Calculated properties

Compound & Space group & Theory & Result \\
\hline
HfTiS4 & C2/m & rVV10 & cell volume 254.4 Å³; number of atoms in the cell 12 \\
tetragonal SrIn₂O₄ & I4/mmm & PBEsol+D3(BJ) & cell volume 190.2 Å³; number of formula units Z 2 \\
trigonal Cd₂PCl & P3m1 & PBEsol+D3 & cell volume 104.7 Å³; number of formula units Z 1 \\
orthorhombic Pt₂GeSi & Pmma & r2SCAN & cell volume 122.4 Å³; number of atoms in the cell 8 \\
Mg3SSeTe & Imm2 & PBEsol & cell volume (12 atoms) 324.2 Å³ \\
rhombohedral CrTi₂NbN₄ & R3m & PBEsol & cell volume (hexagonal axes, 24 atoms) 225.3 Å³ \\
tetragonal Co₂NbGe₂ & P4/mbm & PBEsol & cell volume (Z = 2) 129.5 Å³; volume per atom 12.95 Å³ \\
AlBCS & P3m1 & r2SCAN+rVV10 & cell volume 48.41 Å³; number of formula units Z 1 \\
Y2ScN3 & P-3m1 & r2SCAN & cell volume 81.36 Å³; number of atoms in the cell 6 \\
orthorhombic LaSi₅ & Immm & r2SCAN & cell volume 224.5 Å³; number of formula units Z 2 \\
AgGa5Te8 & P-42m & HSE06+D3 & cell volume (14 atoms) 410.3 Å³ \\
orthorhombic Cu₂HgGeS₂Te₂ & Fmm2 & PBEsol & cell volume (32 atoms) 753.1 Å³ \\
cubic Cs₃SO₄H & P4̄3m & MACE-MPA-0 (machine-learned potential) & cell volume 219.8 Å³; number of atoms in the cell 9; volume per atom 24.42 Å³ \\
orthorhombic Ba₄TiCr₃O₁₂ & Cmmm & PBE+U & cell volume (Z = 2) 508.8 Å³; volume per atom 12.72 Å³ \\
Mg3SSe2 & P3m1 & PET-OMAD-S+D3(BJ) (machine-learned potential) & cell volume 289.2 Å³; number of formula units Z 2; volume per atom 24.10 Å³ \\
orthorhombic Y₂MnBBi & Cmce & r2SCAN+rVV10 & cell volume 1696 Å³; number of atoms in the cell 80 \\